Simulation summary

r2SCAN+rVV10 gives Ca2CuN2 in I4/mmm (remark: the magnetic order is undecided) a magnetic moment of 0.9 μB per formula unit.

r2SCAN meta-GGA gives NiThP in P-6m2 a net magnetic moment of 0.46 μB/formula unit.

r2SCAN meta-GGA predicts that CoGe in R-3m (remark: another spin order may be lower) has a total spin moment of 0.92 μB/formula unit.

r2SCAN meta-GGA predicts that AlCu<sub>17</sub>Ni<sub>3</sub>Zr<sub>13</sub> in P1 has a total magnetic moment of 0.00 μB per formula unit.

r2SCAN meta-GGA gives Zr<sub>2</sub>CaSrO<sub>6</sub> in Pmc2<sub>1</sub> a magnetic moment per formula unit of 0.00 μB.

r2SCAN meta-GGA predicts that SnMnAg<sub>2</sub>Se<sub>4</sub> in I-42m (remark: other calculations of this phase find no net moment) has a magnetic moment per formula unit of 5.00 μB.

DFT (PBEsol) predicts that MgCoSn in P4/nmm has a total magnetic moment per formula unit of 0.14 μB.

r2SCAN meta-GGA predicts that PtMg<sub>2</sub>Sr in Cmcm has a total magnetic moment of 0.00 μB/formula unit.